1. Al2O3, neutral O vacancy (on the site with bonds of Al 1.80, Al 1.94, Al 2.00, Al 2.00 Å), θ-phase, charge 0: RPA+ on HSE06's orbitals (remark: this method missed its lab check) formation energy relative to ½ O$_{2}$(g) 7.38 eV
2. Si–O glass (33.3 at.% Si and 66.7 at.% O), interstitial Au atom (Au$_{\mathrm{i}}$), E$_{F}$ = E$_{VBM}$, μ_Au = E(fcc Au) per atom, average over sites: r2SCAN meta-GGA (remark: the same calculation in HSE06 failed its lab check; a learned potential made the glass) ΔH$_{f}$ of the defect, charge state +2 0.92 eV, ΔH$_{f}$ of the defect, charge state +1 0.16 eV, ΔH$_{f}$ of the defect, charge state 0 3.08 eV, ΔH$_{f}$ of the defect, charge state -1 6.95 eV